DFT results

rutile titania; SevenNet-0 (machine-learned potential); cell volume V: 64.21 Å³; number of atoms in the cell: 6
Co3RhN in Pm-3m; r2SCAN; volume of the conventional unit cell (Z = 1): 53.25 Å³